Task: estimate the rev-vdW-DF2 result for GeP₂O₆F₂ (#147).
Answer: volume of the unit cell 133.9 Å³ and number of atoms in the cell 11

Task: estimate the r2SCAN result for Na₄Sn₂Si₃O₁₂ (#167).
Answer: unit cell volume (hexagonal axes) 1554 Å³ and number of atoms in the cell 126

Task: estimate the r2SCAN result for Ni₆Si₂P (#189).
Answer: volume of the unit cell (Z = 1) 97.83 Å³

Q: What does LDA give for CsCl-type RuSi (Pm-3m)?
A: The unit cell volume is 24.36 Å³ and the number of formula units Z is 1.

Task: estimate the HSE06 result for Sc₂CuAgO₄ (#10).
Answer: cell volume (8 atoms) 107.3 Å³

Q: What does PBE give for MnAg₂Au₂ (#12)?
A: The volume of the conventional unit cell (10 atoms) is 172.4 Å³.

Q: What does PBEsol give for SrPd2Be2 (I4/mmm)?
A: The cell volume V is 165.9 Å³ and the number of formula units Z is 2.

Task: estimate the PBEsol result for hcp Ni (#194).
Answer: cell volume V 20.81 Å³ and number of atoms in the cell 2